Q: What does r²SCAN give for Ni16Ta6Si7 G phase?
A: The theoretical band gap with spin-orbit coupling is 0.00 eV.